{"compound": "InLaSe2", "space_group": "Amm2", "method": "r2SCAN + SOC", "remark": "The undoped crystal's own electrons and holes change the coefficient by 10 μV/K or more up to 10¹⁸ per cm³ at 300 K, up to 10¹⁹ at 600 K and up to 10²⁰ at 900 K, and the second set's often at heavier doping and lower temperature too. Those values hang on the gap, and on giving electrons and holes the same relaxation time. r2SCAN usually makes a gap too narrow. HSE06 gives these bands a gap of 0.32 eV", "σcc/τ at zero doping and T = 300 K [×10¹⁸ per Ω m s]": 0.015, "σcc/τ at zero doping and T = 600 K [×10¹⁸ per Ω m s]": 0.21, "σcc/τ at zero doping and T = 900 K [×10¹⁸ per Ω m s]": 0.58}
{"compound": "S2Se2Sn3", "space_group": "C2/m", "method": "HSE06 + SOC", "σ/τ at zero doping and T = 600 K [×10¹⁸ per Ω m s]": 0.00072, "σ/τ at zero doping and T = 900 K [×10¹⁸ per Ω m s]": 0.025}
{"compound": "TiRuGe", "space_group": "Ima2", "method": "HSE06 + SOC", "σa/τ (undoped, 300 K) [×10¹⁸ per Ω m s]": 120, "σa/τ (undoped, 600 K) [×10¹⁸ per Ω m s]": 120, "σa/τ (undoped, 900 K) [×10¹⁸ per Ω m s]": 130, "undoped electrical conductivity over relaxation time along the b axis at room temperature [×10¹⁸ per Ω m s]": 32, "undoped electrical conductivity over relaxation time along the b axis at 600 K [×10¹⁸ per Ω m s]": 32, "undoped electrical conductivity over relaxation time along the b axis at 900 K [×10¹⁸ per Ω m s]": 33}
{"compound": "AsKLi2", "space_group": "Pmmn", "method": "r2SCAN + SOC", "σa/τ (undoped, 600 K) [×10¹⁸ per Ω m s]": 5.8e-05, "σa/τ (undoped, 900 K) [×10¹⁸ per Ω m s]": 0.0046, "undoped electrical conductivity over relaxation time along the b axis at 600 K [×10¹⁸ per Ω m s]": 4.8e-05, "undoped electrical conductivity over relaxation time along the b axis at 900 K [×10¹⁸ per Ω m s]": 0.0041, "σcc/τ at zero doping and T = 600 K [×10¹⁸ per Ω m s]": 3.3e-05, "σcc/τ at zero doping and T = 900 K [×10¹⁸ per Ω m s]": 0.0030}
{"compound": "Cu2MoSe4", "space_group": "I-42m", "method": "r2SCAN + SOC", "remark": "The undoped crystal's own electrons and holes change the coefficient by 10 μV/K or more up to 10¹⁸ per cm³ at 900 K, and the second set's often at heavier doping and lower temperature too. Those values hang on the gap, and on giving electrons and holes the same relaxation time. r2SCAN usually makes a gap too narrow. HSE06 gives these bands a gap of 1.51 eV", "σ/τ at zero doping and T = 600 K [×10¹⁸ per Ω m s]": 0.00061, "σ/τ at zero doping and T = 900 K [×10¹⁸ per Ω m s]": 0.029}
{"compound": "N2Sr2Zn", "space_group": "I4/mmm", "method": "HSE06 + SOC", "σa/τ (undoped, 900 K) [×10¹⁸ per Ω m s]": 0.00028, "σcc/τ at zero doping and T = 900 K [×10¹⁸ per Ω m s]": 0.00041}
{"compound": "AgBO2", "space_group": "Cc", "method": "r2SCAN + SOC", "σ/τ at zero doping and T = 900 K [×10¹⁸ per Ω m s]": 0.00020}
{"compound": "AlSb3Sr3", "space_group": "Cmce", "method": "r2SCAN + SOC", "remark": "The undoped crystal's own electrons and holes change the coefficient by 10 μV/K or more up to 10¹⁹ per cm³ at 900 K, and the second set's often at heavier doping and lower temperature too. Those values hang on the gap, and on giving electrons and holes the same relaxation time. r2SCAN usually makes a gap too narrow. HSE06 gives these bands a gap of 0.83 eV", "σa/τ (undoped, 300 K) [×10¹⁸ per Ω m s]": 2.6e-06, "σa/τ (undoped, 600 K) [×10¹⁸ per Ω m s]": 0.0047, "σa/τ (undoped, 900 K) [×10¹⁸ per Ω m s]": 0.071, "undoped electrical conductivity over relaxation time along the b axis at room temperature [×10¹⁸ per Ω m s]": 3.2e-06, "undoped electrical conductivity over relaxation time along the b axis at 600 K [×10¹⁸ per Ω m s]": 0.0060, "undoped electrical conductivity over relaxation time along the b axis at 900 K [×10¹⁸ per Ω m s]": 0.096}
{"compound": "ordered Ga0.75Al0.25Sb", "space_group": "P-43m", "method": "r2SCAN + SOC", "remark": "The undoped crystal's own electrons and holes change the coefficient by 10 μV/K or more up to 10¹⁸ per cm³ at 600 K and up to 10¹⁹ at 900 K, and the second set's often at heavier doping and lower temperature too. Those values, of which some even have their sign reversed, hang on the gap, and on giving electrons and holes the same relaxation time. r2SCAN usually makes a gap too narrow. HSE06 gives these bands a gap of 0.83 eV", "σ/τ at zero doping and T = 300 K [×10¹⁸ per Ω m s]": 6.1e-05, "σ/τ at zero doping and T = 600 K [×10¹⁸ per Ω m s]": 0.031, "σ/τ at zero doping and T = 900 K [×10¹⁸ per Ω m s]": 0.32}
{"compound": "BiCuO2", "space_group": "P2_1/m", "method": "r2SCAN + SOC", "remark": "The undoped crystal's own electrons and holes change the coefficient by 10 μV/K or more up to 10¹⁹ per cm³ at 900 K, and the second set's often at heavier doping and lower temperature too. Those values, of which some even have their sign reversed, hang on the gap, and on giving electrons and holes the same relaxation time. r2SCAN usually makes a gap too narrow. HSE06 gives these bands a gap of 1.75 eV", "σ/τ at zero doping and T = 600 K [×10¹⁸ per Ω m s]": 0.00094, "σ/τ at zero doping and T = 900 K [×10¹⁸ per Ω m s]": 0.037}
{"compound": "Bi3S6Sb", "space_group": "P2_1/m", "method": "HSE06 + SOC", "ratio of electrical conductivity to relaxation time along the highest-conductivity axis at 600 K without doping [×10¹⁸ per Ω m s]": 0.00016, "ratio of electrical conductivity to relaxation time along the highest-conductivity axis at 900 K without doping [×10¹⁸ per Ω m s]": 0.012, "intrinsic conductivity per relaxation time σ/τ at 600 K along the second most conductive axis [×10¹⁸ per Ω m s]": 8.8e-05, "intrinsic conductivity per relaxation time σ/τ at 900 K along the second most conductive axis [×10¹⁸ per Ω m s]": 0.0059, "electrical conductivity divided by relaxation time (undoped, third-best conducting axis, 600 K) [×10¹⁸ per Ω m s]": 2.6e-05, "electrical conductivity divided by relaxation time (undoped, third-best conducting axis, 900 K) [×10¹⁸ per Ω m s]": 0.0019}
{"compound": "In3Sc2Se6Y", "space_group": "C2/m", "method": "r2SCAN + SOC", "remark": "The undoped crystal's own electrons and holes change the coefficient by 10 μV/K or more up to 10¹⁸ per cm³ at 600 K and up to 10¹⁹ at 900 K, and the second set's often at heavier doping and lower temperature too. Those values hang on the gap, and on giving electrons and holes the same relaxation time. r2SCAN usually makes a gap too narrow", "σ/τ at zero doping and T = 300 K [×10¹⁸ per Ω m s]": 0.00048, "σ/τ at zero doping and T = 600 K [×10¹⁸ per Ω m s]": 0.11, "σ/τ at zero doping and T = 900 K [×10¹⁸ per Ω m s]": 0.84}